Calculated properties

With r²SCAN, we obtain for RuCoLa2Ge2 [No. 115] a largest sphere-integrated spin magnetic moment of 0.36 μ_B.